Computed values

r2SCAN run on CaNpZr2O8 in Cmmm finished: volume = 13.7 Å³ per atom
r2SCAN run on Ac3V2N6 in I4/mmm finished: colour CIELAB (L*) = 66, colour CIELAB (a*) = -1, colour CIELAB (b*) = 0.00, colour CIELAB (C*) = 1
r²SCAN + spin-orbit coupling run on RbGaO2 in Pbca finished: valence spin splitting = 0.00 meV, valence spin splitting coefficient α = 0.00 eV Å, conduction spin splitting = 0.00 meV, conduction spin splitting coefficient α = 0.00 eV Å
r2SCAN run on gamma-calcium metaphosphate finished: hole mass (at 10° from [10−1]) = 14 m_e, hole mass (along b) = 21 m_e, hole mass (at 5° from [101]) = 23 m_e
r2SCAN run on CaMgZn in Pbcm finished: states at the Fermi level per eV per atom of its element (Ca 3d) = 0.55, states at the Fermi level per eV per atom of its element (Zn 3d) = 0.003
HSE06 run on ruthenium tribromide in Pmmn finished: calculated band gap = 1.10 eV
r²SCAN with HSE06 band edges run on SrSiN2 in P21/c, S replacing N, 4e (0.29, 0.09, 0.92), under optimal growth conditions for forming this defect (remark: further charges may be stable) finished: formation energy with Fermi level at valence band top (charge +1) = 1.17 eV, formation energy with Fermi level at valence band top (charge 0) = 4.30 eV, formation energy with Fermi level at valence band top (charge -1) = 8.33 eV, formation energy with Fermi level at valence band top (charge -2) = 12.24 eV, formation energy with Fermi level at valence band top (charge -3) = 16.15 eV
r2SCAN run on Fe3Pd2Pt4Ni3 in P2/m finished: calculated band gap = 0.00 eV
r2SCAN run on PdTl2 in I4/mcm, (332) surface finished: work function = 3.80 eV
r²SCAN+D3(BJ) run on ordered KAl0.5In0.5O2 in P2/m finished: lowest optical phonon at the zone centre (negative if imaginary) = 119.0 cm⁻¹, mean electronic relative permittivity = 3.329, long-wavelength refractive index (mean over directions) = 1.825
r2SCAN run on KAg2PSeS3 in Cm finished: shear modulus = 13.4 GPa, Young's modulus = 36.2 GPa, Poisson ratio = 0.35, density = 4.07 g/cm³, hydrostatic bulk modulus = 35.5 GPa, universal anisotropy index = 1.3
a learned potential run on Si–Sb–Te–S glass (11 at.% Si, 22 at.% Sb, 58.3 at.% Te and 8.7 at.% S) finished: density = 5.124 g/cm³, number density = 28.828 atoms/nm³, mean coordination = 2.791
r2SCAN run on β-plumbous fluoride finished: net moment = 0.00 μB per atom
r2SCAN run on Ba6AuIn2N in P21/c finished: sizes of spin moments (with spin-orbit coupling, In) = 0.36 μB, net spin moment (with spin-orbit coupling) = 1.98 μB per formula unit
r²SCAN+rVV10 with HSE06 band edges run on BaO-terminated cubic perovskite-type BaSnO3(001) with an Ir(111) overlayer (remark: the interface didn't stay intact) finished: electron barrier = 0.15 eV
r²SCAN+rVV10 run on C14H18Cl2N2O2 in P-1 finished: hole mass (along a) = 2.4 m_e, hole mass (at 3° from b) = 14 m_e